Calculated properties

At the r2SCAN level, K3Si(NO3)F6 in P63/mmc shows a C_v(50 K) of 80 J/(mol K), a C_v(100 K) of 150 J/(mol K), a C_v(200 K) of 220 J/(mol K), a C_v(298 K) of 260 J/(mol K), a C_v(600 K) of 315 J/(mol K) and a C_v(1000 K) of 335 J/(mol K).
At the r2SCAN level, LaCu2O4 in I41/a shows a C_v(50 K) of 21.0 J/(mol K), a C_v(100 K) of 58.8 J/(mol K), a C_v(200 K) of 112.0 J/(mol K), a C_v(298 K) of 139.3 J/(mol K), a C_v(600 K) of 163.8 J/(mol K) and a C_v(1000 K) of 170.8 J/(mol K).
According to r2SCAN+rVV10, Ba2ZnHfS5 in Cmc21 has a C_v(50 K) of 68.4 J/(mol K), a C_v(100 K) of 135.9 J/(mol K), a C_v(200 K) of 191.7 J/(mol K), a C_v(298 K) of 208.8 J/(mol K), a C_v(600 K) of 220.5 J/(mol K) and a C_v(1000 K) of 223.2 J/(mol K).
At the r2SCAN+U level, LiNiO2 in C2/m shows a C_v(50 K) of 3.6 J/(mol K), a C_v(100 K) of 20.4 J/(mol K), a C_v(200 K) of 56.0 J/(mol K), a C_v(298 K) of 74.8 J/(mol K), a C_v(600 K) of 92.4 J/(mol K) and a C_v(1000 K) of 96.8 J/(mol K).
According to r2SCAN+U, Ca2NiMnO6 in P312 has a C_v(50 K) of 17 J/(mol K), a C_v(100 K) of 61 J/(mol K), a C_v(200 K) of 139 J/(mol K), a C_v(298 K) of 184 J/(mol K), a C_v(600 K) of 230 J/(mol K) and a C_v(1000 K) of 242 J/(mol K).
At the r2SCAN level, CuMnGaSe3 in Cm shows a C_v(50 K) of 52.2 J/(mol K), a C_v(100 K) of 100.2 J/(mol K), a C_v(200 K) of 133.2 J/(mol K), a C_v(298 K) of 141.6 J/(mol K), a C_v(600 K) of 147.6 J/(mol K) and a C_v(1000 K) of 148.8 J/(mol K).
At the r2SCAN level, alpha-Zr2O(PO4)2 shows a C_v(50 K) of 29 J/(mol K), a C_v(100 K) of 84 J/(mol K), a C_v(200 K) of 165 J/(mol K), a C_v(298 K) of 213 J/(mol K), a C_v(600 K) of 281 J/(mol K) and a C_v(1000 K) of 307 J/(mol K).
According to r2SCAN, Ca2OsH6 in Fm-3m has a C_v(50 K) of 19.8 J/(mol K), a C_v(100 K) of 48.6 J/(mol K), a C_v(200 K) of 81.9 J/(mol K), a C_v(298 K) of 109.8 J/(mol K), a C_v(600 K) of 162.9 J/(mol K) and a C_v(1000 K) of 193.5 J/(mol K).
According to r2SCAN, SrGe2O5 in C2/c has a C_v(50 K) of 19.2 J/(mol K), a C_v(100 K) of 57.6 J/(mol K), a C_v(200 K) of 115.2 J/(mol K), a C_v(298 K) of 147.2 J/(mol K), a C_v(600 K) of 182.4 J/(mol K) and a C_v(1000 K) of 192.8 J/(mol K).
At the r2SCAN level, BaPdGe3 in I4mm shows a C_v(50 K) of 51.0 J/(mol K), a C_v(100 K) of 94.5 J/(mol K), a C_v(200 K) of 116.0 J/(mol K), a C_v(298 K) of 120.5 J/(mol K), a C_v(600 K) of 123.5 J/(mol K) and a C_v(1000 K) of 124.5 J/(mol K).
According to r2SCAN, rhombohedral EuOF has a C_v(50 K) of 10.5 J/(mol K), a C_v(100 K) of 30.3 J/(mol K), a C_v(200 K) of 54.6 J/(mol K), a C_v(298 K) of 64.2 J/(mol K), a C_v(600 K) of 71.7 J/(mol K) and a C_v(1000 K) of 73.8 J/(mol K).
According to r2SCAN, La2(SO4)3 in R-3c has a C_v(50 K) of 97 J/(mol K), a C_v(100 K) of 158 J/(mol K), a C_v(200 K) of 230 J/(mol K), a C_v(298 K) of 280 J/(mol K), a C_v(600 K) of 364 J/(mol K) and a C_v(1000 K) of 398 J/(mol K). In the lab, La2(SO4)3 (C2/c) shows a heat capacity of 66.9 cal/(mol K) (single crystal, 273 to 373 K, constant value given for the temperature range).
According to r2SCAN+U, CoSnO3 in R-3 has a C_v(50 K) of 12.0 J/(mol K), a C_v(100 K) of 37.5 J/(mol K), a C_v(200 K) of 76.0 J/(mol K), a C_v(298 K) of 96.5 J/(mol K), a C_v(600 K) of 116.0 J/(mol K) and a C_v(1000 K) of 121.5 J/(mol K).
According to r2SCAN, BaB2S6 in Cmce has a C_v(50 K) of 45.9 J/(mol K), a C_v(100 K) of 91.8 J/(mol K), a C_v(200 K) of 146.7 J/(mol K), a C_v(298 K) of 177.3 J/(mol K), a C_v(600 K) of 209.7 J/(mol K) and a C_v(1000 K) of 218.7 J/(mol K).
According to r2SCAN+rVV10, CaHPO4·2H2O in Cc has a C_v(50 K) of 25 J/(mol K), a C_v(100 K) of 72 J/(mol K), a C_v(200 K) of 133 J/(mol K), a C_v(298 K) of 173 J/(mol K), a C_v(600 K) of 235 J/(mol K) and a C_v(1000 K) of 269 J/(mol K). In experiments on it, the heat capacity is 196.9 J/(mol K) for CaHPO4(H2O)2 (298 K).
At the r2SCAN level, CoNi8 in I4/mmm shows a C_v(50 K) of 27.9 J/(mol K), a C_v(100 K) of 109.8 J/(mol K), a C_v(200 K) of 183.6 J/(mol K), a C_v(298 K) of 204.3 J/(mol K), a C_v(600 K) of 219.6 J/(mol K) and a C_v(1000 K) of 222.3 J/(mol K).
According to r2SCAN, CaSiTeO6 in P312 has a C_v(50 K) of 14.4 J/(mol K), a C_v(100 K) of 47.7 J/(mol K), a C_v(200 K) of 109.8 J/(mol K), a C_v(298 K) of 151.2 J/(mol K), a C_v(600 K) of 200.7 J/(mol K) and a C_v(1000 K) of 215.1 J/(mol K).
At the r2SCAN level, tetragonal BaNi2As2 shows a C_v(50 K) of 49.5 J/(mol K), a C_v(100 K) of 87.5 J/(mol K), a C_v(200 K) of 112.5 J/(mol K), a C_v(298 K) of 119.0 J/(mol K), a C_v(600 K) of 123.0 J/(mol K) and a C_v(1000 K) of 124.0 J/(mol K).
According to r2SCAN+rVV10, Sc2Se3 in P21/m has a C_v(50 K) of 35.5 J/(mol K), a C_v(100 K) of 78.5 J/(mol K), a C_v(200 K) of 109.0 J/(mol K), a C_v(298 K) of 117.0 J/(mol K), a C_v(600 K) of 123.0 J/(mol K) and a C_v(1000 K) of 124.0 J/(mol K).
At the r2SCAN+U+rVV10 level, Co(NO3)2·2H2O in P21/c shows a C_v(50 K) of 39 J/(mol K), a C_v(100 K) of 99 J/(mol K), a C_v(200 K) of 165 J/(mol K), a C_v(298 K) of 207 J/(mol K), a C_v(600 K) of 279 J/(mol K) and a C_v(1000 K) of 318 J/(mol K).
At the r2SCAN level, ordered Hf0.25Ti0.75O2 in P-1 shows a C_v(50 K) of 5.1 J/(mol K), a C_v(100 K) of 18.0 J/(mol K), a C_v(200 K) of 41.1 J/(mol K), a C_v(298 K) of 54.6 J/(mol K), a C_v(600 K) of 68.4 J/(mol K) and a C_v(1000 K) of 72.3 J/(mol K).
According to r2SCAN, Ho2O2(CN2) in P-3m1 has a C_v(50 K) of 21.7 J/(mol K), a C_v(100 K) of 57.4 J/(mol K), a C_v(200 K) of 102.9 J/(mol K), a C_v(298 K) of 126.0 J/(mol K), a C_v(600 K) of 153.3 J/(mol K) and a C_v(1000 K) of 164.5 J/(mol K).
At the r2SCAN level, Ir5B4 in P63/mmc shows a C_v(50 K) of 46.8 J/(mol K), a C_v(100 K) of 101.7 J/(mol K), a C_v(200 K) of 158.4 J/(mol K), a C_v(298 K) of 186.3 J/(mol K), a C_v(600 K) of 213.3 J/(mol K) and a C_v(1000 K) of 220.5 J/(mol K).
At the r2SCAN+rVV10 level, Ca5Te4S in Immm shows a C_v(50 K) of 94 J/(mol K), a C_v(100 K) of 180 J/(mol K), a C_v(200 K) of 228 J/(mol K), a C_v(298 K) of 239 J/(mol K), a C_v(600 K) of 247 J/(mol K) and a C_v(1000 K) of 248 J/(mol K).
According to r2SCAN, YBiCu2O2S2 in P4mm has a C_v(50 K) of 58.4 J/(mol K), a C_v(100 K) of 109.6 J/(mol K), a C_v(200 K) of 159.2 J/(mol K), a C_v(298 K) of 177.6 J/(mol K), a C_v(600 K) of 193.6 J/(mol K) and a C_v(1000 K) of 197.6 J/(mol K).
At the r2SCAN level, P2Te2O9 in Cc shows a C_v(50 K) of 39 J/(mol K), a C_v(100 K) of 96 J/(mol K), a C_v(200 K) of 172 J/(mol K), a C_v(298 K) of 218 J/(mol K), a C_v(600 K) of 285 J/(mol K) and a C_v(1000 K) of 308 J/(mol K).
At the r2SCAN level, Ti6Pd7Al16 in Fm-3m shows a C_v(50 K) of 122 J/(mol K), a C_v(100 K) of 339 J/(mol K), a C_v(200 K) of 566 J/(mol K), a C_v(298 K) of 644 J/(mol K), a C_v(600 K) of 702 J/(mol K) and a C_v(1000 K) of 716 J/(mol K).
According to r2SCAN+U, Ca2Cr3O8 in P-1 has a C_v(50 K) of 20 J/(mol K), a C_v(100 K) of 77 J/(mol K), a C_v(200 K) of 182 J/(mol K), a C_v(298 K) of 240 J/(mol K), a C_v(600 K) of 299 J/(mol K) and a C_v(1000 K) of 315 J/(mol K).
At the r2SCAN+rVV10 level, Ag2MnSnSe4 in Pmn21 shows a C_v(50 K) of 89.6 J/(mol K), a C_v(100 K) of 147.2 J/(mol K), a C_v(200 K) of 182.4 J/(mol K), a C_v(298 K) of 192.0 J/(mol K), a C_v(600 K) of 197.6 J/(mol K) and a C_v(1000 K) of 199.2 J/(mol K).
At the r2SCAN+rVV10 level, Tb7CoI12 in R-3 shows a C_v(50 K) of 292 J/(mol K), a C_v(100 K) of 420 J/(mol K), a C_v(200 K) of 476 J/(mol K), a C_v(298 K) of 488 J/(mol K), a C_v(600 K) of 496 J/(mol K) and a C_v(1000 K) of 498 J/(mol K).
According to r2SCAN, LaAl3(BO3)4 in R32 has a C_v(50 K) of 22 J/(mol K), a C_v(100 K) of 84 J/(mol K), a C_v(200 K) of 210 J/(mol K), a C_v(298 K) of 294 J/(mol K), a C_v(600 K) of 414 J/(mol K) and a C_v(1000 K) of 464 J/(mol K).
At the r2SCAN+rVV10 level, YSbSe3 in P21/m shows a C_v(50 K) of 51.0 J/(mol K), a C_v(100 K) of 93.5 J/(mol K), a C_v(200 K) of 115.5 J/(mol K), a C_v(298 K) of 120.5 J/(mol K), a C_v(600 K) of 123.5 J/(mol K) and a C_v(1000 K) of 124.5 J/(mol K).